DFT results

We ran HSE06 on Al(Zn) in BaZnAsF [P4/nmm] and found that its (+/0) charge transition level above the VBM is 0.99 eV and its donor ionization energy (+/0) is 0.01 eV.

When Ni on Al's site in La3BeAlS7 [P63] is calculated with HSE06, the (2-/3-) charge transition level above the VBM is 2.64 eV and the (2-/3-) charge transition level below the CBM is 0.37 eV.

When Hf(Mg) in MgO (magnesium monoxide) [Fm-3m] is calculated with DD-RSH-CAM, the (2+/+) charge transition level above the VBM is 6.92 eV, the (2+/+) charge transition level below the CBM is 1.65 eV, the (+/0) charge transition level above the VBM is 7.82 eV and the donor ionization energy (+/0) is 0.75 eV.

We ran r2SCAN with HSE06 band edges on V(S) in CuZn3InS5 [P1] (crystallographic site 1a located at 0.37, 0.2, 0.4) (remark: further charges may be stable) and found that its (2+/0) charge transition level above the VBM is 1.00 eV and its (2+/0) charge transition level below the CBM is 1.18 eV.

When Si(Al) in defect chalcopyrite zinc aluminum telluride (Wyckoff position 2c at (0, 0.5, 0.25)) is calculated with HSE06, the (+/0) charge transition level above the VBM is 1.74 eV, the donor ionization energy (+/0) is 0.70 eV, the acceptor ionization energy (0/-) is 1.85 eV and the (0/-) charge transition level below the CBM is 0.60 eV.

We ran DD-RSH-CAM on Al(Zn) in Cu2ZnSnSeS3 [P1] and found that its (+/0) charge transition level above the VBM is 1.53 eV and its donor ionization energy (+/0) is 0.01 eV.

We ran HSE06 on Mg(i) in olivine magnesium orthogermanate (remark: further charges may be stable) and found that its (2+/0) charge transition level above the VBM is 4.52 eV and its (2+/0) charge transition level below the CBM is 0.95 eV.

When Al on Bi's site in Bi3Al5O12 [Ia-3d] is calculated with HSE06 (remark: further charges may be stable), the (0/2-) charge transition level above the VBM is 3.44 eV and the (0/2-) charge transition level below the CBM is 0.92 eV.

When the C(S)-C(S) complex in tungstenite (tungsten(IV) sulfide) [P63/mmc] is calculated with HSE06, the acceptor ionization energy (0/-) is 0.36 eV, the (0/-) charge transition level below the CBM is 1.15 eV, the (-/2-) charge transition level above the VBM is 0.91 eV and the (-/2-) charge transition level below the CBM is 0.60 eV.

When Cl on O's site in Sc6WO12 [R-3] (site 18f at 0.02 0.18 0.88) is calculated with r2SCAN with HSE06 band edges (remark: further charges may be stable), the (+/0) charge transition level above the VBM is 3.65 eV and the donor ionization energy (+/0) is 1.01 eV.

When interstitial F next to interstitial H in CaF2 [Fm-3m] is calculated with r2SCAN, the (+/0) charge transition level above the VBM is -0.29 eV and the (0/2-) charge transition level above the VBM is 5.78 eV.

We ran r2SCAN with HSE06 band edges on Al on Hf's site in CuInHfS4 [Imma] and found that its acceptor ionization energy (0/-) is 0.02 eV and its (0/-) charge transition level below the CBM is 1.28 eV.

When Se on Br's site in Ba2(BO3)Br [P-3m1] is calculated with HSE06 (remark: further charges may be stable), the acceptor ionization energy (0/-) is 1.11 eV and the (0/-) charge transition level below the CBM is 3.77 eV.

We ran HSE06 on C(As) in K2GeAs2 [Ibam] and found that its acceptor ionization energy (0/-) is 0.94 eV and its (0/-) charge transition level below the CBM is 0.63 eV.

When Li(i) in La–O glass (40 at.% La and 60 at.% O) (average over sites) is calculated with HSE06 (remark: this method failed its lab check; a learned potential made the glass), the (+/0) charge transition level above the VBM is 4.11 eV and the donor ionization energy (+/0) is 0.64 eV.

When the V(Ge)-H(i) complex in alpha-quartz germanium(IV) oxide is calculated with r2SCAN (remark: v_Ge–H_i(-3) may not be converged; v_Ge–H_i can rearrange into a lower defect), the (-/3-) charge transition level above the VBM is 3.15 eV.

We ran PBE0 on the B(Si)-P(Si) complex in hafnon (hafnium(IV) silicate) and found that its (2+/+) charge transition level above the VBM is 0.75 eV, its (+/0) charge transition level above the VBM is 1.32 eV and its (0/2-) charge transition level above the VBM is 6.37 eV.

When the F(O)-V(Zn) complex in B4 zinc monoxide is calculated with r2SCAN, the (+/0) charge transition level above the VBM is -0.13 eV and the acceptor ionization energy (0/-) is 0.26 eV.

We ran r2SCAN with HSE06 band edges on V(Ca) in brownmillerite C2A (remark: further charges may be stable) and found that its (-/2-) charge transition level above the VBM is 1.43 eV and its (-/2-) charge transition level below the CBM is 3.87 eV.

We ran DD-RSH-CAM on Ga(S) in CaGa2S4 (calcium gallium sulfide) [Fddd] (Wyckoff site 32h, x = 0.0, y = 0.34, z = 0.5) (remark: further charges may be stable) and found that its (3+/2+) charge transition level above the VBM is 1.71 eV, its (3+/2+) charge transition level below the CBM is 2.98 eV, its (2+/+) charge transition level above the VBM is 1.76 eV, its (2+/+) charge transition level below the CBM is 2.93 eV, its (+/-) charge transition level above the VBM is 3.05 eV and its (+/-) charge transition level below the CBM is 1.64 eV.

We ran HSE06 on Fe(Mg) in ilmenite-type magnesium metagermanate [R-3] and found that its (2+/+) charge transition level above the VBM is 0.17 eV, its (2+/+) charge transition level below the CBM is 5.77 eV, its (+/0) charge transition level above the VBM is 3.08 eV and its donor ionization energy (+/0) is 2.86 eV.

When N(O) in double perovskite calcium magnesium tungstate (Wyckoff position 4e at (0.26, 0.72, 0.45)) is calculated with DD-RSH-CAM (remark: further charges may be stable), the (3+/2+) charge transition level above the VBM is 2.15 eV, the (3+/2+) charge transition level below the CBM is 4.00 eV, the (2+/-) charge transition level above the VBM is 2.98 eV and the (2+/-) charge transition level below the CBM is 3.17 eV.

We ran HSE06 on Br(Se) in YCuSe2 [P2/m] (Wyck. pos. 2m, x/a = 0.25, y/b = 0, z/c = 0.67) (remark: further charges may be stable) and found that its (+/0) charge transition level above the VBM is 1.58 eV and its donor ionization energy (+/0) is 0.02 eV.

When V(Ge) in ordered AgSn0.5Ge0.5S2 [Pmn21] is calculated with r2SCAN with HSE06 band edges, the (2+/+) charge transition level above the VBM is 0.56 eV, the (2+/+) charge transition level below the CBM is 1.63 eV, the (+/0) charge transition level above the VBM is 0.56 eV, the donor ionization energy (+/0) is 1.63 eV, the (0/2-) charge transition level above the VBM is 0.82 eV and the (0/2-) charge transition level below the CBM is 1.38 eV.